Computed values

When Ca5YSe6 (C2/m) is calculated with r2SCAN+rVV10, the mean Bader charge (Ca) is 1.46 e, the mean Bader charge (Y) is 1.87 e and the mean Bader charge (Se) is -1.53 e. When Ba2LuTaO6 (Fm-3m) is calculated with r²SCAN, the mean Bader charge (Ba) is 1.58 e, the mean Bader charge (Lu) is 2.18 e, the mean Bader charge (Ta) is 3.00 e and the mean Bader charge (O) is -1.39 e. When C18H32MnN2O8P2 (P-1) is calculated with r2SCAN+rVV10, the mean Bader charge (N) is -1.35 e, the mean Bader charge (H) is 0.15 e, the mean Bader charge (Mn) is 1.58 e, the mean Bader charge (C) is 0.05 e, the mean Bader charge (P) is 3.61 e and the mean Bader charge (O) is -1.46 e. We ran r²SCAN on Ti2Nb2Rh (I4/mmm) and found that its mean Bader charge (Ti) is 1.12 e, its mean Bader charge (Nb) is -0.33 e and its mean Bader charge (Rh) is -1.59 e. When HfZr2P (Cmcm) is calculated with r²SCAN, the mean Bader charge (Hf) is 0.60 e, the mean Bader charge (Zr) is 0.69 e and the mean Bader charge (P) is -1.98 e. When C9H10N4O4 (P-1) is calculated with r2SCAN+rVV10, the mean Bader charge (C) is 0.20 e, the mean Bader charge (H) is 0.13 e, the mean Bader charge (O) is -0.50 e and the mean Bader charge (N) is -0.27 e. When A-type neodymium oxide is calculated with r²SCAN, the mean Bader charge (Nd) is 2.15 e and the mean Bader charge (O) is -1.43 e. When C16H16N2O2 (P-1) is calculated with r2SCAN+rVV10, the mean Bader charge (C) is 0.18 e, the mean Bader charge (H) is 0.07 e, the mean Bader charge (O) is -1.16 e and the mean Bader charge (N) is -0.85 e. We ran r²SCAN on SmAgSi (P-62m) and found that its mean Bader charge (Sm) is 1.50 e, its mean Bader charge (Ag) is -0.44 e and its mean Bader charge (Si) is -1.06 e. When Zr6Pd7Al16 (Fm-3m) is calculated with r²SCAN, the mean Bader charge (Zr) is 1.16 e, the mean Bader charge (Pd) is -3.51 e and the mean Bader charge (Al) is 1.10 e. When La3AsS5Br2 (Cc) is calculated with r2SCAN+rVV10, the mean Bader charge (La) is 1.97 e, the mean Bader charge (As) is 0.81 e, the mean Bader charge (S) is -1.06 e and the mean Bader charge (Br) is -0.71 e. We ran r2SCAN+rVV10 on CsAgCdCl4 (P2_1/m) and found that its mean Bader charge (Cs) is 0.88 e, its mean Bader charge (Ag) is 0.59 e, its mean Bader charge (Cd) is 1.14 e and its mean Bader charge (Cl) is -0.65 e. When Cu3TiO4 (Pnnm) is calculated with r2SCAN+U, the mean Bader charge (Cu) is 0.80 e, the mean Bader charge (Ti) is 2.39 e and the mean Bader charge (O) is -1.20 e. We ran r2SCAN+rVV10 on C16H14O4 (P-1) and found that its mean Bader charge (C) is 0.19 e, its mean Bader charge (H) is 0.13 e and its mean Bader charge (O) is -1.20 e. We ran r2SCAN+U+rVV10 on Cs2RbCu2Br6 (P-1) and found that its mean Bader charge (Cs) is 0.85 e, its mean Bader charge (Rb) is 0.85 e, its mean Bader charge (Cu) is 0.63 e and its mean Bader charge (Br) is -0.64 e. We ran r²SCAN on TiPd2Zn (Pmmn) and found that its mean Bader charge (Ti) is 1.51 e, its mean Bader charge (Pd) is -0.83 e and its mean Bader charge (Zn) is 0.16 e.